| formula | symmetry | method | result |
|---|---|---|---|
| Br3 Cs2 Hg1 I1 | Immm, no. 71 | DFT (PBEsol) | unit cell volume (Z = 2) 579.7 Å³ |
| Na2 Nb2 S3 Te1 | P3m1, no. 156 | DFT (r2SCAN) | unit cell volume (8 atoms) 156.8 Å³ |
| Bi1 In4 O12 Sb3 | Pm, no. 6 | hybrid DFT (HSE06) | unit cell volume 269.6 Å³; number of atoms in the cell 20; volume per atom 13.48 Å³ |
| Hf1 Mn2 O8 W1 | Cmmm, no. 65 | MACE-MPA-0 (machine-learned potential) | unit cell volume 288.1 Å³; number of formula units Z 2 |